ZnGeC (space group No. 1) / DFT (r2SCAN) / unit cell volume (72 atoms) 1182 Å³
Pb4SiGe3 (space group P3m1) / SevenNet-0 (machine-learned potential) / unit cell volume 270.8 Å³ / number of formula units Z 1
Cd3ZnS2Te2 (space group No. 42) / PET-OMAD-S (machine-learned potential) / unit cell volume 883.7 Å³ / number of atoms in the cell 32 / volume per atom 27.62 Å³
Rh2CaB2 (space group No. 70) / DFT (r2SCAN) / unit cell volume (Z = 8) 574.4 Å³ / volume per atom 14.36 Å³
MgO2 (magnesium peroxide) (space group No. 63) / PBEsol+D3 / unit cell volume 122.5 Å³ / number of formula units Z 4
GaNiSm3S7 (space group No. 173) / DFT (r2SCAN) / unit cell volume 509.0 Å³ / number of formula units Z 2
CuLa4Te8 (space group No. 6) / r²SCAN+rVV10 / unit cell volume 422.0 Å³ / number of atoms in the cell 13
NaBaAs (space group P63/mmc) / DFT (PBEsol) / unit cell volume 179.7 Å³ / number of atoms in the cell 6 / volume per atom 29.94 Å³
Zr2Ti2O (space group No. 123) / DFT (PBEsol) / unit cell volume (Z = 1) 80.79 Å³ / volume per atom 16.16 Å³
HfLi2I6 (space group No. 146) / r²SCAN+rVV10 / unit cell volume (hexagonal axes, Z = 3) 906.1 Å³ / volume per atom 33.56 Å³
NbTaC (space group No. 156) / DFT (PBEsol) / unit cell volume 41.10 Å³ / number of formula units Z 1 / volume per atom 13.70 Å³
GaCO3F (space group No. 4) / r²SCAN+rVV10 / unit cell volume 113.8 Å³ / number of atoms in the cell 12